DFT results

r2SCAN run on Ru2MnAl (P4/mmm) finished: largest sphere-integrated spin magnetisation = 3.32 Bohr magnetons
r2SCAN+rVV10 run on rock-salt NpTe finished: largest sphere-integrated spin magnetisation = 3.96 Bohr magnetons